{"formula": "Ti4Ni3Cu", "sg": "P2", "xc": "r²SCAN", "ρλ product along the least favorable axis [×10⁻¹⁶ Ω m²]": 22.7, "degree of spin polarization of the current [%]": -11}
{"formula": "Sr2RhPd3Sn4", "sg": "P-4m2", "xc": "r²SCAN", "400–700 nm absorption cross section per volume of a sphere in water in the small-particle limit [μm²/μm³]": 34, "700–1350 nm absorption cross section per volume of a sphere in water in the small-particle limit [μm²/μm³]": 4.6}
{"formula": "Fe2Pd8Ni", "sg": "C2/m", "xc": "MACE-MPA-0 (machine-learned potential)", "remark": "without LO-TO splitting", "highest optical phonon frequency at Γ [cm-1]": 211}
{"formula": "Ba3La4Se9", "sg": "R3", "xc": "PBEsol", "remark": "doubtful", "hole effective mass mh* harmonically averaged over directions [m0]": 1.803}
{"formula": "Mg8Au6Al", "sg": "R-3", "case": "(0001) face", "xc": "r²SCAN", "γ_surf [J m⁻²]": 0.89}
{"formula": "RuAsSe", "sg": "P21", "xc": "r2SCAN shifted to the HSE06 gap", "refractive index in the long-wavelength limit": 3.94, "ε∞": 15.5, "refractive index n (λ = 589 nm)": 4.83, "zero-frequency electronic birefringence Δn(0)": 0.237, "birefringence at 589 nm": 0.239, "energy at which direct absorption first reaches 1 per micrometre [eV]": 1.91}
{"formula": "B3O3N", "sg": "R32", "xc": "r²SCAN", "shear modulus [GPa]": 69, "Young's modulus [GPa]": 169}
{"formula": "ZnAlBiTe", "sg": "R3m", "xc": "HSE06", "volume [Å^3/atom]": 30.5}
{"formula": "wurtzite beryllium selenide", "case": "holes", "xc": "r2SCAN + SOC", "(PF/τ)_max (300 K) [×10¹⁰ W/(m K² s)]": 5.2, "(PF/τ)_max (600 K) [×10¹⁰ W/(m K² s)]": 17, "(PF/τ)_max (900 K) [×10¹⁰ W/(m K² s)]": 33}
{"formula": "ZnMoS4", "sg": "I-4", "xc": "AFQMC on cohesion (against r2SCAN)", "cohesive energy correction ΔE_coh from AFQMC [eV/atom]": 0.06}
{"formula": "Mg4Pd2AgAu", "sg": "R-3m", "xc": "r²SCAN", "elastic stiffness C11 [GPa]": 154, "elastic stiffness C12 [GPa]": 68.1, "elastic stiffness C13 [GPa]": 53.9, "elastic stiffness C33 [GPa]": 168, "elastic stiffness C44 [GPa]": 27.8, "elastic stiffness C14 [GPa]": -20.1}
{"formula": "Ac4RhIr2", "sg": "C2/m", "xc": "r²SCAN", "Drude plasma energy ħΩ_p [eV]": 3.59, "√⟨v_F²⟩ [×10⁵ m/s]": 5.50, "ρ0λ product [×10⁻¹⁶ Ω m²]": 21.7, "smallest principal plasma frequency [eV]": 3.26, "ωp,max [eV]": 3.76, "ρλ product along the best axis [×10⁻¹⁶ Ω m²]": 19.8}
{"formula": "MgSc2HfO6", "sg": "R3", "case": "holes", "xc": "HSE06 + SOC", "remark": "The holes are so heavy that they may hop rather than move in bands, which the calculation assumes", "S (600 K, doping 1e+18 cm⁻³) [uV/K]": 874, "S (600 K, doping 1e+19 cm⁻³) [uV/K]": 675, "S (600 K, doping 1e+20 cm⁻³) [uV/K]": 477, "S (600 K, doping 1e+21 cm⁻³) [uV/K]": 280}
{"formula": "LaZrSb", "sg": "P4/nmm", "xc": "r2SCAN+rVV10", "g(EF) [per eV per atom]": 0.54}
{"formula": "ordered W0.5Mo0.5O3", "sg": "Amm2", "case": "vanadium atom occupying a Mo lattice site", "xc": "r2SCAN, against HSE06's band edges", "donor ionization energy [eV]": 1.61, "acceptor level position above Ev [eV]": 1.12, "depth of the defect's deepest level from the nearer band edge [eV]": 1.12}
{"formula": "AgCuGaF6", "sg": "C2/c", "xc": "r2SCAN+U", "hull distance [meV/atom]": 30, "volumetric mass density [g/cm³]": 4.84}